ordered InTe₀.₅S₂.₅ (#1)
functional: r2SCAN+rVV10
cell volume (8 atoms): 220.9 Å³